According to DFT-r2SCAN, tetragonal intermetallic WPt9Al2 in P4/mmm has a ρλ product along the least favorable axis of 47.0 ×10⁻¹⁶ Ω m².
At the r²SCAN+rVV10 level, non-crystalline C-Si (15 at.% Si, balance C, mass density 2.808 g cm⁻³) (remark: a learned potential made the glass) shows a κ_min (Cahill-Pohl, 300 K) of 1.8 W/(m·K), a Cahill-Pohl minimum thermal conductivity at high temperature of 3.6 W/(m·K), a longitudinal sound velocity vl of 12.4 km/s and a transverse speed of sound of 7.37 km/s.
At the DFT-r2SCAN level, tetragonal Cu2ZnO4 (copper zinc oxide) in I41/a shows a Cu root mean square displacement (1D RMSD) at 0 K of 0.036 Å, a Zn root mean square displacement (1D RMSD) at 0 K of 0.043 Å and an O root mean square displacement (1D RMSD) at 0 K of 0.056 Å.
At the PET-MAD-S 1.6 (machine-learned potential) level, trigonal LiLuTe2 (lithium lutetium telluride) in P-3m1 (remark: without LO-TO splitting) shows a highest optical phonon frequency at Γ of 267 1/cm.
At the DFT-PBEsol level, trigonal NaLi2AcSb2 (sodium lithium actinium antimonide) in P-3m1 shows a cell parameter a of 4.755 Å, a c-axis lattice parameter of 7.714 Å, a D_calc of 5.578 g/cm^3 and a mean NN distance of 2.952 Å.
At the DFT-PBEsol level, tetragonal BeCN2 in I-42d shows a hole conductivity effective mass (directional harmonic mean) of 1.645 m_e.
At the r²SCAN+rVV10 level, tetragonal Ag2Bi2O2SSe in P4mm shows a D_calc of 8.884 g/cm^3, a mean NN distance of 2.511 Å, a cell parameter a of 3.951 Å, a c-axis lattice parameter of 9.300 Å and an avg. NN distance at the Ag site (8 neighbors) of 2.757 Å.
At the DFT-HSE06 level, a H monovacancy (V_H) in cubic KH (potassium hydride) in Fm-3m shows a (1+/0) thermodynamic transition level above the valence band edge of 2.87 eV, a donor ionization energy (1+/0) of 1.63 eV, an acceptor ionization energy (0/1-) of 4.31 eV and a (0/1-) thermodynamic transition level below the conduction band edge of 0.19 eV.